Simulation summary

According to r2SCAN, the (301) surface plane of AlPt8 (I4/mmm) (remark: on (301), O next to Al, H to Pt) has a barrier to splitting adsorbed H2O in r2SCAN of 0.46 eV, a transition-state energy for splitting H2O in r2SCAN of -0.32 eV and an energy of H2O's fragments side by side in r2SCAN of -0.74 eV.